Task: estimate the r²SCAN result for largely disordered Al3Ru on amorphous ZrO2 with 2 O/nm² between them (remark: a learned potential made the glass).
Answer: work function of the parted electrode 4.552 eV and unrelaxed work of separation 3.463 J/m²

Task: estimate the DFT-LDA result for VIn<sub>16</sub>Sc<sub>15</sub>S<sub>48</sub> in P1, no. 1.
Answer: density 3.88 g/cm³ and energy above competing phases 78 meV/atom

Task: estimate the DFT-LDA result for BiYO<sub>2</sub>I<sub>2</sub> in P4mm, no. 99.
Answer: volume 23 Å³ per atom

Q: What does r²SCAN give for pyrochlore lanthanum stannate (600 K)?
A: The median free path (heat carriers) is 45 nm, the median speed (heat carriers) is 3.3 km/s and the median lifetime (heat carriers) is 12 ps.

Q: What does r2SCAN+rVV10 give for C<sub>22</sub>H<sub>12</sub>S in P2<sub>1</sub>, no. 4?
A: The energy above hull is 143 meV/atom, the cohesive energy is 5.70 eV/atom and the density is 1.56 g/cm³.

Q: What does r2SCAN+rVV10 give for the (100) surface of Rb2SnTe4 in Pnma?
A: The surface energy is 0.3 J/m².

Q: What does r2SCAN shifted to the HSE06 gap give for NH4GdP4O12 in C2/c?
A: The onset of direct absorption at 1 per μm is 7.59 eV, the calculated onset above band gap is 0.06 eV, the onset of direct absorption at 10 per μm is 9.83 eV, the direct absorption at 589 nm is 0.00 per μm and the efficiency of an ideal solar cell 0.5 μm thick by direct absorption is 0.0 %.

Task: estimate the r²SCAN result for the (10-17) face of YBiB<sub>2</sub>O<sub>6</sub> in R-3, no. 148.
Answer: surface energy 0.6 J/m²